{"compound": "Al1 Cu2 In1 S4", "space_group": "#121", "system": "uniaxially strained by -3% along [001]", "method": "PBEsol", "energy relative to the unstrained cell [meV/atom]": 2.919, "uniaxial stress, positive in tension [GPa]": -1.569}
{"compound": "33R-SiC", "system": "-1.5% (0001) biaxial strain", "method": "PET-OMat-S (machine-learned potential)", "energy relative to the unstrained cell [meV/atom]": 8.874, "mean in-plane stress, positive in tension [GPa]": -9.285}